Calculated properties

When PbSrZr2O6 (space group P4/mmm, #123) is calculated with DFT (PBEsol), the volume of the unit cell is 141.7 Å³ and the number of formula units Z is 1.
We ran r2SCAN meta-GGA on Ti6BiSb (space group Amm2, #38) and found that its volume of the unit cell is 291.5 Å³ and its number of formula units Z is 2.
When Zn3P2 (space group Pn-3m) is calculated with DFT (PBEsol), the volume of the unit cell is 177.5 Å³ and the number of atoms in the cell is 10.
When Cs3RbPd2Te4 (space group C2, #5) is calculated with DFT (PBEsol), the volume of the unit cell (20 atoms) is 727.9 Å³.